According to the study of adsorption in HSE06+D4 (starting from r2SCAN's structures), ordered W₀.₅Mo₀.₅ (010) (space group Cmmm) has an E_ads of CO (HSE06+D4) of -2.39 eV.